Simulation summary

ZnAlAsS (R3m) by r²SCAN → largest linear electro-optic coefficient 2.18 pm/V, maximum n³r 38.5 pm/V, maximum n³r/ε with ε along the applied field 3.90 pm/V
BaPtTeO6 (P312, No. 149) by r²SCAN → largest linear electro-optic coefficient 0.46 pm/V, maximum n³r 4.07 pm/V, maximum n³r/ε with ε along the applied field 0.40 pm/V
SrAg2SiSeS3 (P1, No. 1) by r²SCAN → largest linear electro-optic coefficient 3.41 pm/V, maximum n³r 48.7 pm/V, maximum n³r/ε with ε along the applied field 3.75 pm/V
langasite-type Ba3Zn3(TeO6)(PO4)2 by r²SCAN → largest linear electro-optic coefficient 1.24 pm/V, maximum n³r 6.85 pm/V, maximum n³r/ε with ε along the applied field 0.63 pm/V
Ba2GeS5 (Cm, No. 8) by r2SCAN and r2SCAN+rVV10 → largest linear electro-optic coefficient 7.83 pm/V, maximum n³r 87.1 pm/V, maximum n³r/ε with ε along the applied field 6.38 pm/V
hafnium zirconium oxide Hf7ZrO16 (P1, No. 1) by r²SCAN → largest linear electro-optic coefficient 6.82 pm/V, maximum n³r 68.5 pm/V, maximum n³r/ε with ε along the applied field 3.03 pm/V
Ag3NbTe2Se2 (Cmm2, No. 35) by r2SCAN and r2SCAN+rVV10 → largest linear electro-optic coefficient 1.17 pm/V, maximum n³r 18.9 pm/V, maximum n³r/ε with ε along the applied field 2.71 pm/V
Si2(CN2)N2 (Aea2, No. 41) by r²SCAN → largest linear electro-optic coefficient 0.50 pm/V, maximum n³r 2.79 pm/V, maximum n³r/ε with ε along the applied field 0.49 pm/V